Simulation summary

Within r2SCAN with HSE06 band edges, Zr on Lu's site in LuTaO4 (space group I41/a) is found to have an emission width at 300 K (hole capture at charge 0) of 0.66 eV.